Simulation summary

[r2SCAN] Al₃CuTi (P4/mmm), He interstitial defect (Heᵢ): Eb of one added He atom = -1.71 eV, ΔV_rel(He_i) = 4.7 Å³, net spin moment change of the simulation cell after inserting one helium atom = 0.00 μB